Calculated properties

Task: estimate the r²SCAN result for tetragonal Mn-Ni-Ir compound MnNiIr2 [I4/mmm].
Answer: magnetic moment 0.00 μB per formula unit

Q: What does r²SCAN give for CoPtAl2 [P4/mmm]?
A: The net moment per formula unit is 0.89 μB.

Task: estimate the r²SCAN result for orthorhombic lanthanum magnesium gallium oxide LaMg2GaO5 [Cmcm].
Answer: net magnetic moment 0.00 μB/formula unit

Q: What does r2SCAN+U give for monoclinic Pb2VO(AsO4)2 [P21/c]?
A: The magnetic moment is 1.00 μB per formula unit.

Q: What does r²SCAN give for cubic Dy-Cu-In compound DyCu4In [F-43m] (remark: 4f moments left out)?
A: The net moment is 0.00 μB per formula unit.

Task: estimate the r²SCAN result for tetragonal potassium copper hydride KCuH2 [I4/mcm].
Answer: net moment 0.00 μB per formula unit

Task: estimate the r2SCAN+rVV10 result for Sn2(BF4)F3 [P21/c].
Answer: net moment 0.00 μB/formula unit

Task: estimate the r²SCAN result for TiTaSi [Fddd].
Answer: net magnetic moment 0.00 μB per formula unit